{"formula": "ScInS3", "sg": "No. 11", "case": "p-type carriers", "xc": "r²SCAN + spin-orbit coupling", "highest power factor over relaxation time (300 K) [×10¹⁰ W/(m K² s)]": 5.3, "highest power factor over relaxation time (600 K) [×10¹⁰ W/(m K² s)]": 12, "highest power factor over relaxation time (900 K) [×10¹⁰ W/(m K² s)]": 21}
{"formula": "YLuH2ClI3", "sg": "No. 156", "case": "superlattice with 1/1 periodicity", "xc": "HSE06+D3", "computed band gap [eV]": 3.97}
{"formula": "Pt2MnAl", "sg": "P4/mmm", "xc": "r²SCAN", "width of hyperbolic range [eV]": 0.00, "mean interband ε2 from 800 to 2500 nm": 31}
{"formula": "ZnInGeAs3", "sg": "No. 8", "case": "missing Zn atom", "xc": "r²SCAN+rVV10 with HSE06 band edges", "remark": "further charges may be stable", "unpaired electrons (charge -1)": 1, "unpaired electrons (charge -2)": 0.00}